Calculated properties

According to r²SCAN, rhombohedral La3CoIn (No. 167) has a main component Vzz of the EFG tensor at La of 18.5 ×10²¹ V/m², a lanthanum electric field gradient (EFG) asymmetry parameter of 0.03, an unsigned quadrupole coupling constant (QCC) of La of 92.4 MHz, a highest La NQR frequency of 19.8 MHz, a main component Vzz of the EFG tensor at Co of 0.01 ×10²¹ V/m² and a main component Vzz of the EFG tensor at In of -0.54 ×10²¹ V/m².
According to r²SCAN and HSE06, hexagonal Gd3CuSnS7 (No. 173) has a largest longitudinal component of the piezoelectric stress tensor in any direction of 1.00 C m⁻², a maximum longitudinal piezoelectric strain coefficient of 27.3 pC/N, a highest piezoelectric d constant for shear deformation of 29.5 pC/N, a magnitude of the hydrostatic piezoelectric strain constant of 8.1 pC/N, a highest longitudinal piezoelectric coefficient g of 171 mV m/N and a max. thickness-mode k² of 9.8 %.